Simulation summary

With DFT-r2SCAN, we obtain for Co2RhIrSe8 (P2/m) an on-site magnetic moment m_Co of 1.64 Bohr magnetons, an on-site magnetic moment m_Rh of 0.12 Bohr magnetons and an on-site magnetic moment m_Ir of 0.07 Bohr magnetons.
Calculations on CeH6Ir (R-3m) with DFT-r2SCAN yield an on-site magnetic moment m_Ce of 0.97 Bohr magnetons.
Calculations on Sr2RhIrO6 (C2/m) with DFT-r2SCAN yield an on-site magnetic moment m_Rh of 0.35 Bohr magnetons and an on-site magnetic moment m_Ir of 0.57 Bohr magnetons.
With DFT-r2SCAN, we obtain for As2CaO6Rb3 (P-3m1) an on-site magnetic moment m_O of 0.09 Bohr magnetons.